- trinickel silicide in Fm$\bar{3}$m: HSE06 density of electronic states g(E) within roughly 0.2 eV on either side of the Fermi level 0.429 states/eV per atom, ⟨v$_F$⟩ 7.181 10⁵ m/s
- PtCu$_3$ in Pmm2, uniaxial ε_[010] = -3%, ε$_⊥$ = 0: LDA+SOC density of electronic states g(E) within roughly 0.2 eV on either side of the Fermi level 0.355 states/eV per atom, ⟨v$_F$⟩ 5.647 10⁵ m/s
- TiAu$_2$Zn$_2$ in Cmcm, (110) facet, thickness t = 8.2 Å: vdW-DF-cx density of electronic states g(E) within roughly 0.2 eV on either side of the Fermi level 0.708 states/eV per atom
- monoclinic SnHgCu2SeS2Te in Cm, #8: BEEF-vdW density of electronic states g(E) within roughly 0.2 eV on either side of the Fermi level 0.098 states/eV per atom
- plutonium monosilicide in Pm$\bar{3}$m: GGA-PBEsol density of electronic states g(E) within roughly 0.2 eV on either side of the Fermi level 2.664 states/eV per atom, ⟨v$_F$⟩ 1.612 10⁵ m/s, spin polarisation of the electronic states near the Fermi level 82.44 %, maximum spin magnetic moment on a single atom 4.765 μB, energy difference ΔE with respect to the Pnma phase 124.0 meV atom⁻¹
- VRuCoSi$_3$ in Pmm2: vdW-DF-cx density of electronic states g(E) within roughly 0.2 eV on either side of the Fermi level 0.537 states/eV per atom
- TiTa$_7$ in P4/mmm: r²SCAN density of electronic states g(E) within roughly 0.2 eV on either side of the Fermi level 1.446 states/eV per atom
- β-NiMn, uniaxial ε_[110] = +1.6%, ε$_⊥$ = 0: HSE06 density of electronic states g(E) within roughly 0.2 eV on either side of the Fermi level 0.135 states/eV per atom, spin polarisation of the electronic states near the Fermi level 100 %, maximum spin magnetic moment on a single atom 4.084 μB, strain energy 2.296 meV atom⁻¹, uniaxial normal stress (compression negative) 3.822 GPa
- TaWMo$_2$N$_4$ in P$\bar{3}$m1: vdW-DF2 density of electronic states g(E) within roughly 0.2 eV on either side of the Fermi level 0.344 states/eV per atom
- In3Al2N2As3 in R3m, on the lattice of In3Al2N2P3: GGA-PBEsol density of electronic states g(E) within roughly 0.2 eV on either side of the Fermi level 0.073 states/eV per atom
- Sr$_5$Pt$_4$ in C2/m, lattice parameters set to Ca$_5$Pt$_4$ values: r²SCAN (remark: doubtful) density of electronic states g(E) within roughly 0.2 eV on either side of the Fermi level 0.254 states/eV per atom
- Ti5Pd3 in P4/mmm, (110) surface, 10.2 Å film: vdW-DF2 density of electronic states g(E) within roughly 0.2 eV on either side of the Fermi level 1.119 states/eV per atom
- HfBi in P2$_1$3: HSE12 density of electronic states g(E) within roughly 0.2 eV on either side of the Fermi level 0.326 states/eV per atom, modulus of rigidity (Hill average) 55.16 GPa, Young's modulus E in the Hill approximation 141.3 GPa, elastic constant C$_{11}$ 210.8 GPa, elastic constant C$_{12}$ 55.49 GPa, elastic constant C$_{44}$ 43.76 GPa
- MnCo in R-3m: rSCAN (remark: not the ground state; doubtful) density of electronic states g(E) within roughly 0.2 eV on either side of the Fermi level 1.623 states/eV per atom, ⟨v$_F$⟩ 3.246 10⁵ m/s
- Ba2Au3Ga in Pmm2: LDA density of electronic states g(E) within roughly 0.2 eV on either side of the Fermi level 0.533 states/eV per atom
- V5Mo4Rh in P4/mmm, (110) surface, 6.4 Å film: GGA-PBEsol (remark: doubtful) density of electronic states g(E) within roughly 0.2 eV on either side of the Fermi level 1.273 states/eV per atom
- Sn$_2$Si$_4$GeC in Pm: GGA-PBEsol density of electronic states g(E) within roughly 0.2 eV on either side of the Fermi level 0.131 states/eV per atom
- Ti$_4$Si$_2$CN in P$\bar{3}$m1: optB88-vdW density of electronic states g(E) within roughly 0.2 eV on either side of the Fermi level 0.432 states/eV per atom
- fluorite-type PtSn$_2$: GGA-PBEsol density of electronic states g(E) within roughly 0.2 eV on either side of the Fermi level 0.347 states/eV per atom, ⟨v$_F$⟩ 8.782 10⁵ m/s, modulus of rigidity (Hill average) 27.22 GPa, Young's modulus E in the Hill approximation 75.28 GPa, elastic constant C$_{11}$ 151.5 GPa, elastic constant C$_{12}$ 85.18 GPa
- Mo2SSeTe2 in Pm, No. 6, on the lattice of Ti2SSeTe2: rSCAN density of electronic states g(E) within roughly 0.2 eV on either side of the Fermi level 0.431 states/eV per atom
- La2Co2Pb in R-3m: rev-vdW-DF2 density of electronic states g(E) within roughly 0.2 eV on either side of the Fermi level 1.020 states/eV per atom
- Pt$_2$Ni$_3$Ge$_4$ in P3m1: GGA-PBEsol density of electronic states g(E) within roughly 0.2 eV on either side of the Fermi level 0.471 states/eV per atom, modulus of rigidity (Hill average) 51.73 GPa, Young's modulus E in the Hill approximation 140.6 GPa, elastic constant C$_{11}$ 225.7 GPa, elastic constant C$_{12}$ 138.8 GPa, elastic constant C$_{13}$ 125.1 GPa
- Ag$_3$Sn in I4/mmm, (100) facet, thickness t = 8.4 Å: GGA-PBEsol (remark: doubtful: the k-mesh, or the interpolation on it, may be too coarse) density of electronic states g(E) within roughly 0.2 eV on either side of the Fermi level 0.419 states/eV per atom
- TaSe2 in R-3m, +3% biaxial strain in the (0001) plane: LDA+SOC density of electronic states g(E) within roughly 0.2 eV on either side of the Fermi level 0.671 states/eV per atom, ⟨v$_F$⟩ 4.098 10⁵ m/s